{"compound": "Ca₂Sb₂Sr", "space_group": "P3̄m1", "method": "r2SCAN", "volume of the conventional unit cell (Z = 1) [Å³]": 182.5}